- Au$_{7}$Ge (space group Fm-3m, No. 225): r²SCAN formation energy 0.08 eV per atom
- Ba$_{2}$Ca(BO$_{3}$)$_{2}$ (space group C2/m, No. 12), La$_{\mathrm{Ca}}$, growth conditions giving the lowest defect formation energy: r2SCAN with HSE06 band edges (remark: further charges may be stable) formation energy with Fermi level at valence band top (charge +1) -3.49 eV
- Al$_{0.25}$Ga$_{0.75}$N/GaN(0001) heterojunction with an interfacial Te_N defect, at a coverage of 2.85 × 10¹⁴ atoms cm⁻²: r²SCAN segregation energy (from the interior of GaN) -0.02 eV, segregation energy (from the interior of Al0.25Ga0.75N) -0.29 eV, partition energy (inside Al0.25Ga0.75N less inside GaN) 0.27 eV, shift of the band offsets (Al0.25Ga0.75N less GaN) 0.15 eV
- TaSn$_{2}$/Si(110): r2SCAN with HSE06 band edges (remark: this method failed its lab check) electron barrier 0.58 eV, hole barrier 0.54 eV
- C$_{5}$H$_{4}$Cl$_{2}$Cu$_{3}$N$_{3}$ (space group P2$_{1}$/m, No. 11), electrons: r2SCAN+SOC (remark: The undoped crystal's own electrons and holes change the coefficient by 10 μV/K or more up to 10¹⁸ per cm³ at 600 K and up to 10¹⁹ at 900 K, and the second set's often at heavier doping and lower temperature too. Those values hang on the gap, and on giving electrons and holes the same relaxation time. r2SCAN usually makes a gap too narrow. HSE06 gives these bands a gap of 2.11 eV) Seebeck coefficient at 300 K (doping 1e+18 per cm³) -638 μV/K, Seebeck coefficient at 300 K (doping 1e+19 per cm³) -440 μV/K, Seebeck coefficient at 300 K (doping 1e+20 per cm³) -245 μV/K, Seebeck coefficient at 300 K (doping 1e+21 per cm³) -73 μV/K
- Sc$_{3}$Rh$_{5}$B$_{2}$ (space group P4/mbm, No. 127): r²SCAN electrons per atom (filled shells, Sc 3d) 1.8, band centre from the Fermi level (filled shells, Sc 3d) -2.44 eV, electrons per atom (filled shells, Rh 4d) 8.3, band centre from the Fermi level (filled shells, Rh 4d) -3.06 eV, electrons per atom (filled shells, B 2p) 2.5, band centre from the Fermi level (filled shells, B 2p) -4.38 eV
- La$_{2}$Ag$_{2}$Ga$_{3}$ (space group C2/m, No. 12): r²SCAN field gradient Vzz (La) 3.30 ×10²¹ V/m², field gradient's asymmetry (La) 0.26, quadrupole coupling size (La) 16.4 MHz, highest NQR line (La) 3.50 MHz, field gradient Vzz (Ag) -3.49 ×10²¹ V/m², field gradient's asymmetry (Ag) 0.19
- Ra2CdO2Cl2 (space group C2/m): HSE calculated least direct gap 4.82 eV, calculated band gap with spin-orbit coupling 4.38 eV, calculated least direct gap with spin-orbit coupling 4.67 eV
- Hf$_{5}$Zn$_{4}$Al (space group P4/mmm, No. 123): MS-B86bl (remark: doubtful) density of states within about 0.2 eV of the Fermi level 0.401 states/eV per atom
- TiTa2Ru5Al2 (space group P4/mmm), Fe substituting for Ru (next to 8 Al), 20% Fe: r2SCAN+rVV10 density of states within about 0.4 eV of the Fermi level 0.473 states/eV per atom
- Ti$_{3}$AlCN MAX phase (space group P-3m1, No. 164): SCAN+rVV10 (remark: doubtful: it includes the strain energy of another functional's geometry) formation energy -1.25 eV per atom
- TiAl(101)–Ti-terminated 211 MAX-type Ti$_{2}$SC(0001) interface: r2SCAN+rVV10 work of separation 3.92 J/m², work of adhesion (at most twice the metal's surface energy) 3.92 J/m², contact angle 24.0 degrees, spacing 2.44 Å
- Fr2LiSmI6 (space group Fm-3m): r2SCAN+rVV10 (remark: 4f levels left out) energy above hull 0.0 meV/atom, density 5.27 g/cm³, formation energy with spin-orbit coupling -1.638 eV/atom
- InGaAs$_{2}$ (space group Cmmm, No. 65): r²SCAN formation energy -0.33 eV per atom
- MgCdSi2As4 (space group I-4), -1.2% uniaxial strain along [110]: r2SCAN+D3(BJ) calculated band gap 1.62 eV
- A15 Nb$_{3}$Ge, neutral V$_{\mathrm{Ge}}$, Ge-rich limit: r²SCAN (remark: ends as Nb on Ge's site beside a vacancy of Nb) unrelaxed formation energy 4.51 eV
- Pt$_{6}$GaAl (space group P4/mmm, No. 123): r²SCAN field gradient Vzz (Ga) 0.50 ×10²¹ V/m², field gradient's asymmetry (Ga) 0.00, quadrupole coupling size (Ga) 2.07 MHz, highest NQR line (Ga) 1.03 MHz, field gradient Vzz (Al) -0.14 ×10²¹ V/m², field gradient's asymmetry (Al) 0.00
- BaMgHgF$_{6}$ (space group Imma, No. 74): r²SCAN electron density of states mass 0.68 m_e, effective density of conduction states at 300 K 1.4e+19 per cm³, distance to the next conduction band 1.81 eV, hole mass 3.4 m_e, hole density of states mass 6.7 m_e, effective density of valence states at 300 K 4.4e+20 per cm³
- Co$_{2}$ZnGa(101) surface (space group I4/mmm, No. 139), Co termination above Ga and, on the other side, Zn termination above Co: r²SCAN mean surface energy 2.05 J/m², mean tensile surface stress averaged over directions 0.5 N/m
- WPt$_{8}$ (space group I4/mmm, No. 139): r²SCAN mean interband ε2 from 800 to 2500 nm 63
- TlIO$_{3}$ (space group R3m, No. 160), electrons: HSE06+SOC Seebeck coefficient at 600 K (doping 1e+18 per cm³) -499 μV/K, Seebeck coefficient at 600 K (doping 1e+19 per cm³) -303 μV/K, Seebeck coefficient at 600 K (doping 1e+20 per cm³) -128 μV/K
- Co$_{3}$NiRh$_{4}$ (space group I4/mmm, No. 139): r²SCAN field gradient Vzz (Ni) -0.86 ×10²¹ V/m², field gradient's asymmetry (Ni) 0.00, quadrupole coupling size (Ni) 3.37 MHz, highest NQR line (Ni) 1.68 MHz, field gradient Vzz (Rh) 1.54 ×10²¹ V/m², field gradient's asymmetry (Rh) 0.15
- zinc-blende MgTe: PBEsol, with HSE06's band energies ambipolar mobility 61 cm²/(V s)
- C$_{3}$H$_{4}$KN$_{7}$O (space group P2$_{1}$, No. 4), holes: HSE06+SOC (remark: The holes are so heavy that they may hop rather than move in bands, which the calculation assumes) Seebeck coefficient at 900 K (doping 1e+18 per cm³) 797 μV/K, Seebeck coefficient at 900 K (doping 1e+19 per cm³) 599 μV/K, Seebeck coefficient at 900 K (doping 1e+20 per cm³) 400 μV/K, Seebeck coefficient at 900 K (doping 1e+21 per cm³) 199 μV/K